DFT results

HfCo6BP3 (P-6m2, hexagonal) by r2SCAN -> unit cell volume (11 atoms) 117.9 Å³